{"compound": "HfTa2Nb5", "space_group": "P4/mmm, No. 123", "method": "r2SCAN", "logarithmic mean energy of the phonons that couple in r2SCAN [meV]": 10.9, "London penetration depth without defects in r2SCAN [nm]": 49, "coherence length without defects in r2SCAN [nm]": 9, "spread of the superconducting gap over the Fermi surface in r2SCAN [%]": 21, "product of λ and the phonons' mean square energy in r2SCAN [meV²]": 345, "depairing current density without defects [MA/cm²]": 482}